CoSi [Pnma] by DFT-PBE → volume of the conventional unit cell 93.32 Å³, number of atoms in the cell 8
Sr-Cu-Al compound SrCu2Al [R-3m] by PET-MAD-S 1.6 (machine-learned potential) → volume of the conventional unit cell (hexagonal axes) 255.7 Å³, number of atoms in the cell 12